Computed values

Crystal, Symmetry, Method, Result
cerium gadolinium palladium phosphide (CeGdPd2P2), #164, r²SCAN, site moments (Ce) 0.98 μB; site moments (Gd) 7.05 μB; site moments (Pd) -0.03 μB; site moments (P) -0.04 μB
La-Zn-Al compound La4ZnAl, #12, r²SCAN, site moments (Zn) -0.08 μB; site moments (Al) -0.04 μB
RbCrGeSe3, #11, r²SCAN+rVV10, site moments (Cr) 2.92 μB
GeVI4, #12, r²SCAN+U+rVV10, site moments (V) 2.70 μB